- B1 KF: SCAN formation energy -2.96 eV/atom; vs experiment: formation enthalpy -576.27 kJ/mol (298 K)
- beta-NaFeO2-type MgSiN2: r2SCAN meta-GGA cV(298 K) 0.748 J g⁻¹ K⁻¹
- B19 Ti2NiCu (Pmm2): r2SCAN meta-GGA principal EFG component Vzz at the Ni site 2.49 ×10²¹ V/m², η of the EFG at Ni 0.08, magnitude of CQ(Ni) 9.77 MHz, highest NQR transition frequency for Ni 4.89 MHz, principal EFG component Vzz at the Cu site 0.66 ×10²¹ V/m², η of the EFG at Cu 0.77
- ScHf4Zn5 (P4/mmm): r2SCAN meta-GGA bulk modulus K 115 GPa
- Mg3FeO4 (C2/m): r2SCAN+U energy above hull (E_hull) 13 meV atom⁻¹, theoretical density 4.19 g/cc
- MgPt7Ge2 (I4/mmm): r2SCAN meta-GGA calculated E_gap 0.00 eV
- P4/nmm SrTiN2(001) on F-43m GaAs(100), fit 2: r2SCAN+rVV10 interface separation energy 1.32 J/m², minimum interfacial distance 1.93 Å, interfacial dipole shift -2.57 eV
- MgZrF6 (P4/mmm), +2.4% biaxial strain in the (001) plane: r2SCAN meta-GGA calculated E_gap 0.27 eV
- ScAsO3 (C2/c), at 600 K: r2SCAN meta-GGA third-order force as a percentage of the second-order force for classical thermal displacements 20, 4ph percentage of the scattering rate of heat-carrying modes 8, 100 × κC/(κP + κC) 18
- Ba3Ga3N5 (P-1): r2SCAN shifted to the HSE06 gap static index of refraction (electronic only) 2.42, ε_inf 5.87, refractive index at 589 nm 2.58, birefringence Δn at long wavelengths 0.087, optical birefringence at 589 nm 0.133, photon energy hν at the 1 per micron onset of direct absorption 2.64 eV
- YPt2Zn2 (I4/mmm): r2SCAN meta-GGA density of states at the Fermi level with spin-orbit coupling 0.41 per eV per atom, cohesion energy calculated with SO coupling 4.33 eV/atom
- Nb2WSi6 (C222): r2SCAN meta-GGA minimum Si–Si interatomic distance 2.53 Å, W–Si nearest-neighbor distance 2.57 Å, Nb–Si nearest-neighbor distance 2.58 Å
- Ba2GeO4 (Pnma): r2SCAN meta-GGA rms displacement u_rms of O along [100] at T = 298 K 0.124 Å, b-axis RMS displacement of O at 298 K 0.114 Å, r.m.s. amplitude of thermal vibration of O along the c-axis at T = 298 K 0.110 Å
- Ba6SbSe2I3 (C2/m): r2SCAN+rVV10 calculated electronic band gap Eg with SOC included 0.00 eV
- Sb in place of Si at the interface of TiSi(111) on Si(001), 0.56×10¹⁴ per cm²: r2SCAN meta-GGA (remark: the reference site may not be converged; an idealized interface; this method failed its lab check) segregation energy relative to bulk silicon -0.77 eV, bulk-to-interface segregation energy ΔE_seg (TiSi bulk reference) -1.58 eV
- CaGaH5 (P2_1), +3% biaxial strain in the (001) plane: HSE06 hybrid DFT lowest ω_opt(Γ) (< 0 if imaginary) 32.12 cm-1
- Ti2TaW5 (C2/m), +3% biaxial strain in the (001) plane: EAM (force field) lowest ω_opt(Γ) (< 0 if imaginary) 89.60 cm-1
- CuSiAsS (R3m): r2SCAN+rVV10 average volume per atom 18.8 Å³ per atom
- Rb2LiTcO4 (I-4): DFT (PBEsol) (remark: doubtful) average ε∞ 4.929, zero-frequency electronic refractive index (directional average) 2.220
- CrXeF6 (P2_1/c): r2SCAN+U+rVV10 shifted to the HSE06 gap index of refraction for b-polarized light (589 nm) 1.51, refractive index at 589 nm in a direction 26° from the a axis 1.62, principal index of refraction at λ = 589 nm with vibration direction 11° from c 1.90
- rhombohedral YOF (R-3m), Vac_{Y} defect: r2SCAN with HSE06 band edges 300 K emission peak width (FWHM) for capture of a CBM electron by the -2 charge state 0.69 eV
- GaNpO4(OH)2 (P-1): HSE06 hybrid DFT calculated E_gap 2.96 eV
- Zr3SeTe5 (P3m1), -1.6% biaxial strain in the (0001) plane: HSE06+D3(BJ) electronic density of states near the Fermi level (within about 0.2 eV) 0.214 states/eV per atom, strain energy Es 4.696 meV atom⁻¹, ⟨σ∥⟩ (tension positive) -1.572 GPa
- UCo2Ni2Sn (Imm2), 1 + 1 superlattice: r2SCAN meta-GGA electronic density of states near the Fermi level (within about 0.4 eV) 1.391 states/eV per atom